Calculated properties

We ran r²SCAN on CaMg3Au4 in P4/mmm and found that its width of hyperbolic range is 0.00 eV and its mean interband ε2 from 800 to 2500 nm is 36. When CsK$_2$ReO$_4$ in I$\bar{4}$, tetragonal is calculated with r²SCAN, the distance to the next valence band is 1.39 eV. We ran GGA-PBEsol on Sc$_3$Co$_2$Al$_4$ in P$\bar{6}$, hexagonal and found that its lattice constant a is 7.227 Å and its lattice constant c is 3.204 Å. We ran r²SCAN on the F$_{\mathrm{O}}$–F$_{\mathrm{O}}$ pair in rhombohedral LaAlO$_3$ in R$\bar{3}$c, rhombohedral and found that its lowest energy found relative to the nearest pair (charge +2, 5.37 Å apart) is -0.10 eV. When Hf$_4$CuZnN$_2$ in P$\bar{6}$m2, hexagonal is calculated with PET-MAD-S 1.6 (machine-learned potential), the lowest optical phonon at the zone centre (negative if imaginary) is 41.53 cm⁻¹. We ran r2SCAN+rVV10 on Rh(111) on TiO2(100) (rutile structure) and found that its spacing is 1.97 Å. We ran r2SCAN with HSE06 band edges on an IrSi contact to N-terminated diamond(110) (remark: this method failed its lab check) and found that its electron barrier is 2.40 eV and its hole barrier is 2.90 eV. When BaGeTeO$_6$ in P312, trigonal (at 600 kelvin) is calculated with r²SCAN, the frequency below which heat is carried in 100 nm grains (50%) is 85 cm-1 and the frequency below which heat is carried in 100 nm grains (90%) is 307 cm-1. We ran HSE on ZrTiCSe in P-6m2 (remark: doubtful: it includes the strain energy of another functional's geometry) and found that its energy of formation is -1.29 eV/atom. We ran r²SCAN on Ca$_2$RhPtN in P4/mmm, tetragonal and found that its states at the Fermi level per eV per atom of its element (Ca 3d) is 0.17, its states at the Fermi level per eV per atom of its element (Rh 4d) is 0.74, its states at the Fermi level per eV per atom of its element (Pt 5d) is 0.41 and its states at the Fermi level per eV per atom of its element (N 2p) is 0.32. When Hg$_3$Sb$_2$I$_2$ in P$\bar{1}$, triclinic is calculated with DFT-LDA, the volume is 30.5 Å³/atom. When Sr$_7$W$_4$O$_{19}$ in C2/m, monoclinic is calculated with r²SCAN (remark: has imaginary modes; without LO-TO splitting), the top optical phonon is 887 cm-1. We ran Boltzmann equation in the hybrid HSE06 on Hg$_2$BeTe$_3$ in Cmc2$_1$, orthorhombic (temperature: 300) and found that its mean lattice thermal conductivity at 300 K by the Boltzmann equation in HSE06 is 1.25 W/(m K), its lattice thermal conductivity in its worst direction at 300 K by the Boltzmann equation in HSE06 is 1.12 W/(m K), its ratio of the best direction's lattice thermal conductivity to the worst's at 300 K by the Boltzmann equation in HSE06 is 1.28, its mean width of the phonons, as a share of their frequency, at 300 K by the Boltzmann equation in HSE06 is 3.34 % and its share of the lattice thermal conductivity that is tunnelling between modes at 300 K by the Boltzmann equation in HSE06 is 5.82 %. When Rb2HgPaCl6 in R3 is calculated with r2SCAN+rVV10, the electron mass (in the ab plane) is 36 m_e and the electron mass (along c) is 25 m_e. We ran r2SCAN with HSE06 band edges on V$_{\mathrm{Si}}$ in BaSiN$_2$ in Cmce, orthorhombic and found that its unpaired electrons (charge -4) is 0.00. When Si2GeSn in P2/m (+1.5% biaxial strain in the (010) plane) is calculated with GGA-PBEsol, the energy relative to the unstrained cell is 4.429 meV/atom and the mean in-plane stress, positive in tension is 1.990 GPa. When ordered In$_{0.5}$Ga$_{0.5}$ in P2$_1$/m, monoclinic is calculated with r²SCAN, the nearest neighbours (Ga–Ga) is 2.74 Å and the nearest neighbours (In–Ga) is 2.92 Å. When TlKHgTe in F$\bar{4}$3m, cubic is calculated with GGA-PBEsol, the volume is 31.8 Å³/atom. We ran rVV10 on Nb$_{\mathrm{Mo}}$ (site 1 of 2) in Mo$_2$V$_2$S$_3$Te$_5$ in P3m1, trigonal (substituted fraction x = 1/6) and found that its lattice constant a is 3.481 Å, its lattice constant c is 26.59 Å, its mean distance from the doped site to its 6 nearest neighbours is 2.656 Å and its change in volume per atom is 0.686 %. When Bi2CuTiO6 in P21/c is calculated with r2SCAN+U, the quadrupole coupling size (Cu) is 96.0 MHz, the highest NQR line (Cu) is 48.1 MHz, the field gradient Vzz (Ti) is -2.64 ×10²¹ V/m², the field gradient's asymmetry (Ti) is 0.34, the quadrupole coupling size (Ti) is 15.8 MHz and the highest NQR line (Ti) is 3.34 MHz. When AlSnSbO$_6$ in P$\bar{3}$1c, trigonal (at 300 kelvin) is calculated with r²SCAN, the lattice thermal conductivity is 25 W/(m K), the isotopically pure lattice thermal conductivity is 25 W/(m K), the lattice thermal conductivity in 100 nm grains is 12 W/(m K), the lattice thermal diffusivity is 9.2 mm²/s, the isochoric heat capacity is 2.71 MJ/(m³ K) and the heat capacity weighted anharmonic linewidth percent of frequency is 0.65. We ran r2SCAN+rVV10 on monolayer BiOBr on a ZrN(100) electrode and found that its unrelaxed work of separation is 0.889 J/m², its spacing is 2.937 Å, its work function of the contact is 2.182 eV and its change of vacuum level on adding the sheet is 1.821 eV. We ran r²SCAN on La$_3$CoSn in Pm$\bar{3}$m, cubic ((111) biaxial strain, ε = +0.8%) and found that its lattice constant a is 5.304 Å, its density is 6.616 g/cm³, its mean distance to the nearest neighbour is 2.868 Å, its shortest distance from La to its first shell of neighbours is 2.652 Å, its longest distance from La to its first shell of neighbours is 2.652 Å and its strain normal to the (111) plane is -0.475 %. We ran r²SCAN on IrPdSn$_2$ in Pmc2$_1$, orthorhombic and found that its field gradient Vzz (Pd) is -7.12 ×10²¹ V/m², its field gradient's asymmetry (Pd) is 0.36, its quadrupole coupling size (Pd) is 114 MHz and its highest NQR line (Pd) is 33.3 MHz.